Compound, Symmetry, Theory, Result
U2RuC2 (uranium ruthenium carbide), No. 139, DFT-r2SCAN, C_v(50 K) 33.0 J/(mol K); C_v(100 K) 63.0 J/(mol K); C_v(200 K) 93.0 J/(mol K); C_v(298 K) 107.0 J/(mol K); C_v(600 K) 119.5 J/(mol K); C_v(1000 K) 123.0 J/(mol K)
CrNi2Cu intermetallic, No. 123, DFT-r2SCAN, E_hull 23 meV per atom; cohesive energy E_c 4.15 eV atom⁻¹; N(E_F) 0.58 per eV per atom; bare electronic specific heat coefficient γ 5.44 mJ/(mol K²); volumetric mass density 8.62 g/cm³
LaThSe2 (lanthanum thorium selenide), No. 166, r2SCAN+rVV10, E_hull 14 meV per atom; cohesive energy E_c 5.99 eV atom⁻¹; N(E_F) 0.66 per eV per atom; bare electronic specific heat coefficient γ 6.24 mJ/(mol K²); volumetric mass density 8.15 g/cm³; formation energy with SOC -1.989 eV atom⁻¹
V2Sn3Te10 (vanadium tin telluride), No. 12, PBEsol+DMFT, coefficient of the T-linear term in the electronic heat capacity 74.30 mJ/(mol K²)
Ba7Ag2Au2, Imm2, DFT-r2SCAN, E_hull 42 meV per atom; cohesive energy E_c 2.81 eV atom⁻¹; N(E_F) 0.80 per eV per atom; bare electronic specific heat coefficient γ 20.8 mJ/(mol K²); volumetric mass density 5.62 g/cm³; formation energy with SOC -0.366 eV atom⁻¹
Ag2Au5Al3 intermetallic, No. 15, DFT-r2SCAN, E_hull 36 meV per atom; cohesive energy E_c 3.61 eV atom⁻¹; N(E_F) 0.23 per eV per atom; bare electronic specific heat coefficient γ 5.4 mJ/(mol K²); volumetric mass density 12.63 g/cm³; formation energy with SOC -0.266 eV atom⁻¹
orthorhombic Ta3N5, -, DFT-r2SCAN, S_vib at 50 K 11.2 J/(mol K); S_vib at 100 K 40.8 J/(mol K); S_vib at 200 K 100.0 J/(mol K); S_vib at 298 K 151.2 J/(mol K); S_vib at 600 K 266.4 J/(mol K); S_vib at 1000 K 361.6 J/(mol K)
Sr2Mn2CmO7, No. 107, r2SCAN+U, E_hull 6 meV per atom; N(E_F) 0.08 per eV per atom; bare electronic specific heat coefficient γ 0.23 ×10⁻⁴ k_B/K per atom; volumetric mass density 7.24 g/cm³; net magnetic moment 0.00 μB per formula unit; formation energy with SOC -2.792 eV atom⁻¹
KCuO2 (potassium copper oxide), No. 47, "r2SCAN+U, harmonic, at constant volume", vibrational heat capacity C_v at 298 K from r2SCAN+U harmonic phonons 79.2 J/(mol K)
La3Cu4Ge4 (lanthanum copper germanide), No. 71, DFT-r2SCAN, E_hull 0.0 meV per atom; cohesive energy E_c 4.58 eV atom⁻¹; N(E_F) 0.38 per eV per atom; bare electronic specific heat coefficient γ 9.8 mJ/(mol K²); volumetric mass density 7.18 g/cm³
BaPd4Sn2 intermetallic, No. 140, DFT-r2SCAN, E_hull 0.0 meV per atom; cohesive energy E_c 4.23 eV atom⁻¹; N(E_F) 0.42 per eV per atom; bare electronic specific heat coefficient γ 6.86 mJ/(mol K²); volumetric mass density 9.07 g/cm³; formation energy with SOC -0.656 eV atom⁻¹
Mg8IrZn2 intermetallic, No. 44, DFT-r2SCAN, E_hull 54 meV per atom; cohesive energy E_c 2.30 eV atom⁻¹; N(E_F) 0.34 per eV per atom; bare electronic specific heat coefficient γ 8.9 mJ/(mol K²); volumetric mass density 4.05 g/cm³; formation energy with SOC -0.137 eV atom⁻¹